DFT results

Ru2CuAl (P4/mmm); PBEsol; unit-cell volume (4 atoms) 51.04 Å³; volume per atom 12.76 Å³
columbite MnNb2O6; r²SCAN+U; unit cell volume (36 atoms) 424.8 Å³
Fe3NiP (Pm-3m); LDA (remark: doubtful); volume of the conventional unit cell 63.82 Å³; number of formula units Z 1
TlAlS2 (C2/c); HSE06 (remark: doubtful: it relaxed to a cell whose proportions differ from the given one's by over 8%); conventional cell volume (Z = 4) 448.0 Å³
HfSnO4 (Pmmn); r2SCAN; conventional cell volume 135.3 Å³; number of atoms in the cell 12
In3B4 (P-3m1); PBEsol; volume of the unit cell 953.8 Å³; number of formula units Z 9
Sr2AgAuP2 (P-6m2); PBE; unit cell volume 142.0 Å³; number of formula units Z 1
Ba3ZrTi2O9 (Amm2); r2SCAN; conventional cell volume 404.4 Å³; number of formula units Z 2